* Ag2 Cu2 Ir2 Ni1 (P1), ordered P1 structure with 68% unlike-atom pairs: DFT-HSE06 (remark: doubtful: it includes the strain energy of another functional's geometry) formation energy 0.37 eV atom⁻¹
* VFeIrZn (F-43m): DFT-r2SCAN magnitude of the Fe spin magnetic moment with spin-orbit coupling 2.64 Bohr magnetons, magnitude of the Ir spin magnetic moment with spin-orbit coupling 0.18 Bohr magnetons
* Ti3Co2Si3 (Cmcm): DFT-r2SCAN V/N 13.4 Å³ per atom
* Mg2 N3 Nb1 (P2$_{1}$/c), temperature: 600, bands: hse06, carriers: holes, doping: 19: strained cells' stresses (r²SCAN) longitudinal modulus used as AMSET input 346 GPa
* Co1 Ru1 Te4 (P2$_{1}$/c): DFT-r2SCAN minimum cobalt–tellurium bond distance d$_{min}$ 2.64 Å, minimum ruthenium–tellurium bond distance d$_{min}$ 2.66 Å
* Cu2MgTiS4 (I-42m), Pr on Cu's site: r²SCAN with HSE06 band edges (remark: further charges may be stable; 4f levels left out) (+2/+1) CTL above the VBM 1.35 eV, (+2/+1) CTL below the CBM 0.59 eV, (+1/0) CTL above the VBM 1.66 eV, (+1/0) CTL below the CBM 0.29 eV
* Rb2 Se2 (P-62m): r²SCAN+rVV10 total magnetic moment per atom 0.00 μB/atom
* Cs2 Ni2 Pu1 S4 (C2/m): DFT-HSE06 theoretical single-spin-channel band gap 3.08 eV